## RbOH in Cmc21
r2SCAN meta-GGA results
volume of the conventional unit cell (12 atoms): 188.5 Å³

## monoclinic Cs2BaZn2Se3S in No. 8
PET-OMat-S (machine-learned potential) results
conventional cell volume (Z = 2): 620.7 Å³
volume per atom: 34.48 Å³

## monoclinic Sc2SiGe in No. 6
HSE06 hybrid DFT results
unit-cell volume: 73.90 Å³
number of atoms in the cell: 4

## trigonal tantalum niobium nitride (TaNbN2) in No. 156
DFT (PBE) results
unit cell volume: 52.76 Å³
number of formula units Z: 1

## cubic calcium titanium fluoride (CaTiF6) in No. 225
DFT (PBEsol) results
volume of the conventional unit cell: 556.2 Å³
number of atoms in the cell: 32
volume per atom: 17.38 Å³

## cubic intermetallic CdAuSn in No. 216
DFT (PBEsol) results
unit cell volume: 275.9 Å³
number of atoms in the cell: 12

## BaSnO2 in P21/c
DFT (PBE) results
volume of the conventional unit cell: 327.1 Å³
number of atoms in the cell: 16

## Bi2Se2S in Pnma
r2SCAN+rVV10 results
unit-cell volume: 540.8 Å³
number of formula units Z: 4
volume per atom: 27.04 Å³

## orthorhombic intermetallic GdScCu4 in No. 53
SevenNet-l3i5 (machine-learned potential) results
volume of the unit cell (Z = 4): 406.7 Å³
volume per atom: 16.95 Å³

## cubic strontium cobalt tantalum oxide (Sr2CoTaO6) in No. 225
DFT (PBEsol) results
volume of the conventional unit cell (Z = 4): 462.4 Å³

## trigonal intermetallic Ni2AgGa2 in No. 164
PET-OMat-S (machine-learned potential) results
conventional cell volume: 75.01 Å³
number of formula units Z: 1

## monoclinic tantalum molybdenum sulfide (TaMoS4) in No. 6
PBE+D3(BJ) results
unit cell volume: 106.5 Å³
number of formula units Z: 1
volume per atom: 17.76 Å³

## tetragonal intermetallic Y2Al in No. 140
r2SCAN+rVV10+SOC results
unit cell volume (Z = 4): 336.4 Å³
volume per atom: 28.03 Å³

## GeSb2Se4 in R-3m
DFT (PBEsol) results
volume of the conventional unit cell (hexagonal axes, Z = 3): 491.9 Å³

## Cd5STe4 in R-3m
r2SCAN meta-GGA results
unit cell volume (hexagonal axes): 797.5 Å³
number of formula units Z: 3
volume per atom: 26.58 Å³

## In2Al in C2/m
r2SCAN meta-GGA results
cell volume V: 277.2 Å³
number of formula units Z: 4

## monoclinic WNbGeSi3 in No. 6
PET-MAD-S 1.6 (machine-learned potential) results
unit cell volume: 171.6 Å³
number of formula units Z: 2

## Sc5Al3Ir4Co2Ni2 in Pm
r2SCAN meta-GGA results
unit-cell volume: 237.8 Å³
number of atoms in the cell: 16

## hexagonal intermetallic AlScGa in No. 194
DFT (PBEsol) results
volume of the unit cell: 105.3 Å³
number of atoms in the cell: 6

## rhombohedral Ba2LaSbO6 in No. 148
DFT (PBEsol) results
unit cell volume (hexagonal axes): 476.8 Å³
number of atoms in the cell: 30

## orthorhombic cesium mercury sulfide (Cs2Hg3S4) in No. 72
rVV10 results
volume of the conventional unit cell: 1084 Å³
number of formula units Z: 4

## rhombohedral rubidium rhodium telluride (RbRhTe2) in No. 166
HSE06 hybrid DFT results
unit cell volume (hexagonal axes, Z = 3): 350.7 Å³
volume per atom: 29.22 Å³

## KCO2N5 in P21/c
r2SCAN meta-GGA results
unit cell volume (Z = 4): 505.4 Å³

## cubic intermetallic Ta7W in No. 200
revTPSS results
unit cell volume (8 atoms): 142.1 Å³

## zinc-blende GaSb in F-43m
DFT (PBE) results
cell volume V (8 atoms): 240.4 Å³

## hexagonal intermetallic LaCd3Al2 in No. 191
DFT-LDA results
conventional cell volume: 127.0 Å³
number of atoms in the cell: 6
volume per atom: 21.16 Å³

## orthorhombic intermetallic Ti2IrAl3 in No. 65
r2SCAN meta-GGA results
conventional cell volume: 181.7 Å³
number of atoms in the cell: 12
volume per atom: 15.14 Å³

## tetragonal intermetallic Fe6IrPdAl8 in No. 139
DFT (PBEsol) results
unit-cell volume (Z = 2): 385.8 Å³

## hexagonal tin germanide (SnGe) in No. 186
PET-MAD-S 1.6 (machine-learned potential) results
cell volume: 116.2 Å³
number of formula units Z: 2

## monoclinic BaCaSiS4 in No. 11
r2SCAN meta-GGA results
cell volume (14 atoms): 349.5 Å³

## 1T-NbSe2 in No. 164
rVV10 results
unit-cell volume (Z = 1): 68.06 Å³
volume per atom: 22.69 Å³

## Nb3As2 in P4/m
SevenNet-l3i5 (machine-learned potential) results
conventional cell volume: 354.8 Å³
number of atoms in the cell: 20
volume per atom: 17.74 Å³